Q: What does HSE06@PBE give for lanthanum yttrium oxide (P3m1)?
A: The calculated smallest valence-to-conduction band gap at the same k-point is 6.225 eV.

Q: What does HSE give for MgNaAs (P4/nmm)?
A: The calculated minimum direct energy gap is 1.76 eV and the volumetric mass density is 2.95 g/cm³.

Task: estimate the r²SCAN result for Pt3ThLa3 (R-3c).
Answer: formation energy per atom -1.13 eV per atom

Q: What does PET-OMAD-S (machine-learned potential) give for Li2MgPb (Fm-3m) (remark: without LO-TO splitting)?
A: The highest optical phonon frequency at Γ is 307 cm^-1.

Q: What does HSE give for Cs3BP2 (C2/c)?
A: The calculated minimum direct energy gap is 2.55 eV.

Task: estimate the r²SCAN result for TlAu2Pa (Fm-3m).
Answer: volumetric mass density 15.71 g/cm³, ΔE vs. competing phases 138 meV per atom, atomisation energy per atom 4.13 eV per atom and electronic density of states at the Fermi level N(EF) 0.59 per eV per atom

Q: What does GGA-PBEsol give for the (010) surface of In3AsSb2 (Imm2) (13.5 Å film)?
A: The E_vac − E_CBM is 4.27 eV.

Task: estimate the r²SCAN+rVV10 result for Ag3AuTe2 (Pc).
Answer: modulus of elasticity in shear 10.6 GPa and Young modulus 28.6 GPa